Simulation summary

At the r2SCAN level, CaAg2S2 (space group P-3m1, No. 164) shows a unit cell volume (5 atoms) of 103.6 Å³ and a volume per atom of 20.72 Å³.
According to SCAN, CsBiF4 (space group P4/mmm) has a unit cell volume (Z = 1) of 112.2 Å³.
At the r2SCAN level, LaCu2Au (space group Cmcm, No. 63) shows a unit cell volume (16 atoms) of 323.7 Å³.
According to r2SCAN, ScRuSn2 (space group Pnma) has a unit cell volume of 333.3 Å³ and a number of atoms in the cell of 16.
According to revPBE, WMoN2 (space group P3m1, No. 156) has a unit cell volume of 82.55 Å³ and a number of formula units Z of 2.
According to MACE-MPA-0 (machine-learned potential), ZrTaAu8 (space group P4/m, No. 83) has a unit cell volume of 179.4 Å³ and a number of atoms in the cell of 10.
According to LDA, C15 YIr2 (space group Fd-3m) has a unit cell volume (24 atoms) of 412.6 Å³ and a volume per atom of 17.19 Å³.
According to PET-OMat-S (machine-learned potential), Sb4SeTe5 (space group Cm, No. 8) has a unit cell volume of 688.8 Å³, a number of formula units Z of 2 and a volume per atom of 34.44 Å³.
According to PBEsol, Ba2CuInO3S (space group P4/nmm) has a unit cell volume (Z = 2) of 279.1 Å³ and a volume per atom of 17.44 Å³.
According to PBEsol, Cd3GaC (space group Pm-3m) has a unit cell volume of 95.97 Å³ and a number of formula units Z of 1.
According to PET-MAD-S 1.6 (machine-learned potential), SrAu2Si2 (space group I4/mmm, No. 139) has a unit cell volume of 199.2 Å³, a number of formula units Z of 2 and a volume per atom of 19.92 Å³.
According to PBEsol, cesium hexafluoromanganate(IV) (Cs2MnF6) (space group Fm-3m, No. 225) has a unit cell volume of 700.6 Å³, a number of formula units Z of 4 and a volume per atom of 19.46 Å³.